DFT results

We ran r²SCAN+U on Mg2Ni2Ta2O9 [P-3c1] and found that its vibrational free energy (50 K) is 70 meV/atom, its vibrational free energy (100 K) is 68 meV/atom, its vibrational free energy (200 K) is 61 meV/atom, its vibrational free energy (298 K) is 46 meV/atom, its vibrational free energy (600 K) is -34 meV/atom and its vibrational free energy (1000 K) is -195 meV/atom.